| Crystal | Symmetry | Case | Functional | Result |
|---|---|---|---|---|
| Rh2Ni3 | - | (0001) film, about 10 Å thick ({111} on the underlying cubic axes), with Cu for the outermost Ni | PBEsol+DMFT | electronic specific-heat coefficient γ 30.180 mJ/(mol K²) |
| Zr2NbSn | #123 | - | r2SCAN | hull distance 90 meV/atom; cohesive energy E_c 5.60 eV atom⁻¹; density of states at the Fermi level 0.65 per eV per atom; unenhanced Sommerfeld coefficient γ 6.12 mJ/(mol K²); density 7.72 g/cm^3; formation enthalpy with spin-orbit coupling -0.333 eV atom⁻¹ |
| RbLuBeF6 | P21/m | - | r2SCAN | vibrational entropy at 50 K 20.7 J/(mol K); vibrational entropy at 100 K 68.4 J/(mol K); vibrational entropy at 200 K 154.8 J/(mol K); vibrational entropy at 298 K 222.3 J/(mol K); vibrational entropy at 600 K 360.9 J/(mol K); vibrational entropy at 1000 K 471.6 J/(mol K) |
| MgRe2N4 | #194 | - | r²SCAN, harmonic, at constant volume | r²SCAN-calculated harmonic lattice heat capacity C_v at 298 K 114.8 J/(mol K) |